First-principles data

r2SCAN+U run on Ba2UPuO6 (I4/m) finished: per-atom electron population of the occupied Ba(5p) states = 5.9, barycentre of the filled part of the Ba 5p band referenced to the valence band edge E_v = -13.32 eV, per-atom electron population of the occupied U(6d) states = 1.6, barycentre of the filled part of the U 6d band referenced to the valence band edge E_v = -4.90 eV, per-atom electron population of the occupied U(5f) states = 2.6, barycentre of the filled part of the U 5f band referenced to the valence band edge E_v = -2.54 eV
r2SCAN+rVV10 run on monoclinic ULiSb2S6 (P2_1/c) finished: per-atom electron population of the occupied U(6d) states = 2.6, per-atom electron population of the occupied U(5f) states = 2.8, barycentre of the filled part of the U 5f band referenced to the valence band edge E_v = -0.81 eV, per-atom electron population of the occupied Sb(5s) states = 1.9, barycentre of the filled part of the Sb 5s band referenced to the valence band edge E_v = -7.89 eV, per-atom electron population of the occupied Sb(5p) states = 2.3
DFT-r2SCAN run on triclinic Al2FeSe3S (P1), at 300 kelvin finished: ω at 50% κ_ph accumulation = 41 cm-1, ω at 90% κ_ph accumulation = 87 cm-1
DFT-HSE06 run on triclinic Ti3Po2O10 (P-1) finished: ΔE_f = -2.3 eV per atom
OFR2 run on rhombohedral AgH3N3C3O3Cl (R3m) finished: cell volume per atom = 13 Å^3/atom
DFT-PBEsol run on orthorhombic Rh2NbHf2B3 (Cmcm) finished: net magnetic moment μ = 0.0 μB/atom
DFT-r2SCAN run on tetragonal Pt5La2B (I4mm) finished: NN Pt–B separation = 2.14 angstrom, NN La–Pt separation = 2.93 angstrom
DFT-r2SCAN run on BeO (P42/mnm), +3% uniaxial strain along [100] finished: lowest optical phonon frequency at Γ (imaginary shown as negative) = 197.9 cm-1, ε_∞ (isotropic average) = 2.882, long-wavelength index of refraction (isotropic average) = 1.698; vs observed: unstrained BeO (P63mc): electronic permittivity 2.93 (infrared Lorentz oscillator parameter); unstrained BeO (hexagonal, P63mc): refractive index 1.719 (293 K)
DFT-r2SCAN run on tetragonal ordered Zr0.5Ti0.5NiCuAl (P-4m2) finished: intraband plasma frequency = 3.35 eV, rms band velocity at the Fermi level = 3.64 ×10⁵ m/s, bulk resistivity × electron mean free path = 17.0 ×10⁻¹⁶ Ω m², plasma frequency along the direction where it is lowest = 3.29 eV, ω_p,max = 3.39 eV, ρλ product along the best axis = 16.9 ×10⁻¹⁶ Ω m²
r2SCAN+rVV10 run on orthorhombic Li2S2O6·2H2O (Pnma) finished: B/G = 1.44, longitudinal sound velocity v_L = 5.22 km/s, v_t = 3.13 km/s, average elastic wave velocity v_m = 3.46 km/s, Θ_D = 489 K, lower limit of lattice thermal conductivity = 1.4 W/mK
DFT-PBEsol run on TaVN2 (Pmm2) finished: lowest optical phonon frequency at Γ (imaginary shown as negative) = 244.4 cm-1
DFT-r2SCAN run on orthorhombic Pd3Ni2Co (Pmmn) finished: worst-axis resistivity scaling figure of merit ρ_0 × λ = 12.5 ×10⁻¹⁶ Ω m², charge-current spin polarization P_j = 48 %